Computed values

r2SCAN+rVV10 predicts that amorphous Hf$_{0.49}$Sc$_{0.35}$La$_{0.16}$O$_{1.745}$ (remark: a learned potential made the glass) has a mass per unit volume of 7.13 g cm⁻³.

r2SCAN+rVV10 gives α-Mg$_{3}$Sb$_{2}$ a theoretical density of 4.05 g cm⁻³ and an atomization energy per atom of 2.69 eV atom⁻¹. In the lab, it shows a density of 4.088 g/cm³ (298 K).

r²SCAN gives YCu$_{3}$Ge$_{2}$ (P$\bar{3}$m1, no. 164) a theoretical density of 7.38 g cm⁻³, an energy relative to the most stable decomposition products of 83 meV per atom, an atomization energy per atom of 4.30 eV atom⁻¹ and a DOS at the Fermi level of 0.41 per eV per atom.

r²SCAN predicts that HfTi3Ir4GeSb3 (P-43m) has a theoretical density of 11.03 g cm⁻³, an energy relative to the most stable decomposition products of 39 meV per atom, an atomization energy per atom of 5.92 eV atom⁻¹ and a DOS at the Fermi level of 0.68 per eV per atom.

r2SCAN+rVV10 predicts that ordered Cd$_{0.75}$Zn$_{0.25}$S (P$\bar{4}$3m, no. 215) has a theoretical density of 4.69 g cm⁻³, an energy relative to the most stable decomposition products of 12 meV per atom and an atomization energy per atom of 3.07 eV atom⁻¹.

r²SCAN gives MgIrO$_{4}$ (P2/c, no. 13) a theoretical density of 7.18 g cm⁻³, an energy relative to the most stable decomposition products of 51 meV per atom and an atomization energy per atom of 4.82 eV atom⁻¹.

r²SCAN predicts that Ca$_{6}$N$_{3}$ClF$_{2}$ (P$\bar{3}$m1, no. 164) has a theoretical density of 2.99 g cm⁻³, an energy relative to the most stable decomposition products of 6 meV per atom and an atomization energy per atom of 4.61 eV atom⁻¹.

r²SCAN predicts that W$_{2}$CoIr (Pmma, no. 51) (periodic 1/1 multilayer) has a theoretical density of 18.34 g cm⁻³, a mean NN distance of 2.643 Å, a lattice parameter a of 4.405 Å, a cell parameter along the b axis of 5.386 Å, a lattice parameter c of 4.723 Å and a mean nearest-neighbour (NN) distance of iridium for a coordination number of 12 of 2.720 Å.